Simulation summary

crystal & space group & functional & density [g/cm³] & energy above competing phases [meV/atom] \\
\hline
triclinic strontium nickel gallium oxide (Sr23Ni24GaO72) & P1 & DFT-PBEsol & 5.41 & 29 \\